| formula | symmetry | theory | result |
|---|---|---|---|
| La4Sb2AsTe | P2/m | r²SCAN+rVV10 | elastic constant C11 107 GPa; elastic constant C12 32.3 GPa; elastic constant C13 46.9 GPa; elastic constant C22 107 GPa; elastic constant C23 47.2 GPa; elastic constant C33 92.4 GPa |
| CuAuO2 | C2/m | r2SCAN meta-GGA | elastic constant C44 47.1 GPa; elastic constant C55 11.4 GPa; elastic constant C66 14.4 GPa; elastic constant C15 -1.0 GPa; elastic constant C25 3.4 GPa; elastic constant C35 4.9 GPa |
| Ti3CBi | Cmcm | r2SCAN meta-GGA | elastic constant C44 74.2 GPa; elastic constant C55 80.6 GPa; elastic constant C66 78.8 GPa |
| Dy2Te5O13 | P-1 | r²SCAN+rVV10 | elastic constant C44 24.1 GPa; elastic constant C55 36.9 GPa; elastic constant C66 27.8 GPa; elastic constant C14 7.0 GPa; elastic constant C15 -0.7 GPa; elastic constant C16 2.2 GPa |
| BaP3 | P21/c | r²SCAN+rVV10 | elastic constant C11 88.2 GPa; elastic constant C12 23.5 GPa; elastic constant C13 22.5 GPa; elastic constant C22 62.9 GPa; elastic constant C23 36.4 GPa; elastic constant C33 100 GPa |
| V2(PO4)3 | P-1 | r²SCAN+U | elastic constant C44 53.4 GPa; elastic constant C55 46.6 GPa; elastic constant C66 61.6 GPa; elastic constant C14 -15.8 GPa; elastic constant C15 10.4 GPa; elastic constant C16 4.2 GPa |
| V2CoIr9 | P4/mmm | r2SCAN meta-GGA | elastic constant C11 539 GPa; elastic constant C12 230 GPa; elastic constant C13 232 GPa; elastic constant C33 530 GPa; elastic constant C44 250 GPa; elastic constant C66 265 GPa |
| ScPtP | Pnma | r2SCAN meta-GGA | elastic constant C11 159 GPa; elastic constant C12 129 GPa; elastic constant C13 109 GPa; elastic constant C22 252 GPa; elastic constant C23 122 GPa; elastic constant C33 328 GPa |